Na2BaS4 (I4/mcm) / r2SCAN+rVV10 / density ρ 3.03 g cm⁻³ / energy relative to competing phases 41 meV/atom / atomization energy per atom 3.66 eV atom⁻¹
Sr2AuNi2 (Immm) / LAK / electronic density of states near the Fermi level (within about 0.2 eV) 0.508 states/eV per atom
gamma-BiB<sub>3</sub>O<sub>6</sub> (P2<sub>1</sub>/c, #14), native B interstitial, in the growth that favours it most / r2SCAN with HSE06 band edges (remark: further charges may be stable) / defect formation energy at mid-gap 2.38 eV
C<sub>14</sub>H<sub>19</sub>NO (Pc, #7) / r2SCAN+rVV10 / electric field gradient (EFG) V<sub>zz</sub> at oxygen nuclei 15.8 ×10²¹ V/m² / EFG asymmetry (O) 1 / magnitude of the O quadrupole coupling constant 9.77 MHz / maximum oxygen nuclear quadrupole resonance (NQR) frequency 2.58 MHz / electric field gradient (EFG) V<sub>zz</sub> at nitrogen nuclei -8.97 ×10²¹ V/m² / EFG asymmetry (N) 0.30
NbCoSn (F-43m) / r²SCAN (remark: signs depend on the cell's orientation) / electrooptic constant r<sub>41</sub> -1.98 pm/V
CsNiBr3 (P63/mmc) / LDA / total magnetic moment per atom 0.4 μB/atom
wurtzite GaAs / r²SCAN / linear thermal expansion coefficient α<sub>a</sub> at room temperature 6.4 ppm/°C / α<sub>b</sub> (300 K) 6.4 ppm/°C / linear thermal expansion coefficient along the c axis at room temperature 6.6 ppm/°C [measured: GaAs (F-43m): linear thermal expansion coefficient = 6 10⁻⁶/K (298 K); GaAs (cubic, F-43m): linear thermal expansion coefficient = 5.9 10⁻⁶/K]
Ba<sub>2</sub>MnSO<sub>6</sub> (P4/mmm, #123) / GGA-PBEsol (remark: not the ground state) / ΔE<sub>f</sub> -1.9 eV atom⁻¹
C<sub>10</sub>H<sub>12</sub>FNO<sub>3</sub> (P2<sub>1</sub>, #4) / r2SCAN+rVV10 shifted to the HSE06 gap / direct optical absorption onset E<sub>onset</sub> at 1 μm⁻¹ 5.17 eV / calculated E<sub>onset</sub> − E<sub>g</sub> 0.16 eV / direct optical absorption onset E<sub>onset</sub> at 10 μm⁻¹ 5.25 eV / absorption coefficient at 589 nm from direct transitions 0.00 per μm / limiting efficiency of a 0.5-micrometre-thick solar cell based on the direct absorption spectrum 0.0 %
La<sub>3</sub>Ag<sub>2</sub>In<sub>9</sub> (Immm, #71) / r²SCAN / number of 5s electrons per indium atom in filled states 1.1 / centre of gravity of the occupied In 5s states with respect to the Fermi energy -5.94 eV / number of 5p electrons per indium atom in filled states 2.1 / centre of gravity of the occupied In 5p states with respect to the Fermi energy -2.96 eV
K2NiF4-type Ca<sub>2</sub>GeO<sub>4</sub>, +1.5% uniaxial strain along [110], other dimensions held / HSE / calculated bandgap 4.9 eV
Ba<sub>2</sub>AgZrTe<sub>5</sub> (Cmc2<sub>1</sub>, #36) / r2SCAN+rVV10 / nearest-neighbour Ag–Te distance 2.73 Å / nearest-neighbour Zr–Te distance 2.93 Å / nearest-neighbour Ba–Te distance 3.38 Å
amorphous B44Ge36Si20 oxide / r2SCAN+rVV10 (remark: a learned potential made the glass) / c<sub>v</sub> (harmonic, 100 K) 0.260 J/(g K) / c<sub>v</sub> (harmonic, 150 K) 0.378 J/(g K) / c<sub>v</sub> (harmonic, 200 K) 0.478 J/(g K) / c<sub>v</sub> (harmonic, 250 K) 0.563 J/(g K) / c<sub>v</sub> (harmonic, 300 K) 0.636 J/(g K) / c<sub>v</sub> (harmonic, 400 K) 0.748 J/(g K)
Al<sub>2</sub>Se<sub>3</sub> (Cc, #9), electron transport / HSE06 with spin–orbit coupling / maximum S²σ/τ at room temperature for abs(S) ≥ 100 μV/K 2.0 ×10¹⁰ W/(m K² s)
RbPbLaF<sub>6</sub> (Imm2, #44) / r2SCAN+U / ΔE<sub>f</sub> -3.5 eV atom⁻¹
CsSrBi (P4/nmm, #129), at 3 GPa / GGA-PBEsol / calculated smallest direct gap 1.079 eV
perovskite NaOsO<sub>3</sub>(100) surface, 8.0 Å film / HSEsol+SOC (remark: doubtful: it includes the strain energy of another functional's geometry) / specific surface energy 1.4 J m-2
C<sub>3</sub>I<sub>3</sub>N<sub>3</sub> (R-3c, #167) / rVV10 / average volume per atom 21 Å³ per atom
PdCd<sub>2</sub>Ga (P6<sub>3</sub>/mmc, #194) / r²SCAN / nearest-neighbour Pd–Ga distance 2.54 Å / Cd–Cd nearest-neighbor distance 2.89 Å
Pd<sub>2</sub>AuSi<sub>4</sub> (R-3m, #166), neutral Pd vacancy defect, 28-atom cell, from the pure elements / r²SCAN / defect formation energy 1.7 eV
LaMgPt<sub>2</sub> (R-3m, #166) / r²SCAN / C<sub>abs</sub>/V of a small sphere in water (400–700 nm) 15 μm²/μm³ / C<sub>abs</sub>/V of a small sphere in water (700–1350 nm) 5.7 μm²/μm³
Li<sub>2</sub>ZrN<sub>2</sub> (P-3m1, #164) / r²SCAN / root-mean-square displacement of lithium along the c axis at 298 K 0.087 Å / Li RMS displacement ⊥ c at 298 K 0.096 Å / root-mean-square displacement of zirconium along the c axis at 298 K 0.072 Å / Zr RMS displacement ⊥ c at 298 K 0.055 Å / root-mean-square displacement of nitrogen along the c axis at 298 K 0.065 Å / N RMS displacement ⊥ c at 298 K 0.064 Å
Y<sub>4</sub>PdNi<sub>2</sub>Zn (R-3m, #166) / MACE-MPA-0 (machine-learned potential) / min. optical phonon freq. at Γ (imag. as negative) 55.03 1/cm
In<sub>4</sub>Sn (I4/m, #87) / r2SCAN+rVV10 / average volume per atom 26 Å³ per atom
KZnAs (P6<sub>3</sub>/mmc, #194) / r2SCAN with spin–orbit coupling (remark: The undoped crystal's own electrons and holes change the coefficient by 10 μV/K or more up to 10¹⁸ per cm³ at 900 K, and the second set's often at heavier doping and lower temperature too. Those values hang on the gap, and on giving electrons and holes the same relaxation time. r2SCAN usually makes a gap too narrow. HSE06 gives these bands a gap of 1.15 eV) / intrinsic electrical conductivity in the a direction divided by the relaxation time at 600 K 0.0014 ×10¹⁸ per Ω m s / intrinsic electrical conductivity in the a direction divided by the relaxation time at 900 K 0.040 ×10¹⁸ per Ω m s / σ<sub>c</sub>/τ (undoped, 600 K) 0.00024 ×10¹⁸ per Ω m s / σ<sub>c</sub>/τ (undoped, 900 K) 0.0070 ×10¹⁸ per Ω m s
ScZr<sub>5</sub>N<sub>4</sub>(20-1) surface (C2/m, #12), outermost layer Zr, subsurface Zr and 2 N and, on the other side, outermost layer Zr, subsurface 2 N, Zr and Sc / r²SCAN / surface energy γ̄ (mean of top and bottom surfaces) 2.45 J m-2 / directionally averaged mean tensile surface stress f 1.3 N/m
C5H9EuN2O8 (C2221) / r2SCAN+rVV10 / bandgap pressure coefficient α<sub>P</sub> 38.1 meV/GPa / calculated volumetric deformation potential of the energy gap -1.34 eV / calculated rate of change of the minimum vertical gap with the natural logarithm of volume -1.34 eV / relative change in magnetic moment per unit volumetric strain, (dM/M)/(dV/V) 0.12 / bulk modulus 35.2 GPa
HfTi<sub>2</sub>N (C2/m, #12) / r²SCAN / shear modulus μ 91 GPa / Young modulus 227 GPa
ZrPd<sub>3</sub>Ge<sub>4</sub> (Pm, #6) / r²SCAN / ΔE<sub>f</sub> -0.4 eV atom⁻¹
YZn<sub>9</sub>In<sub>2</sub> (R-3m, #166) / r²SCAN / PDOS(E<sub>F</sub>) of yttrium 4d orbitals per eV per atom of Y 0.82 / PDOS(E<sub>F</sub>) of zinc 3d orbitals per eV per atom of Zn 0.008 / PDOS(E<sub>F</sub>) of indium 5s orbitals per eV per atom of In 0.14 / PDOS(E<sub>F</sub>) of indium 5p orbitals per eV per atom of In 0.23
Ti<sub>4</sub>Ga<sub>3</sub> (P6<sub>3</sub>/m, #176) / r²SCAN / interband contribution to ε<sub>2</sub> at 3 eV 14 / interband contribution to ε<sub>2</sub> at 5 eV 9.8
Ta3Mo (Cmmm) / r²SCAN / Bader partial charge averaged over Ta sites 0.20 e / Bader partial charge averaged over Mo sites -0.60 e